Calculated properties

crystal; space group; functional; result
Mg1 Pd1 Pt2; P4/mmm; r²SCAN; "elastic modulus c11 242 GPa; elastic modulus c12 167 GPa; elastic modulus c13 150 GPa; elastic modulus c33 230 GPa; elastic modulus c44 80.4 GPa; elastic modulus c66 101 GPa"
Al3 Mo1 Pt1 Ti1; Amm2; HSE; V/N 14.9 Å³ per atom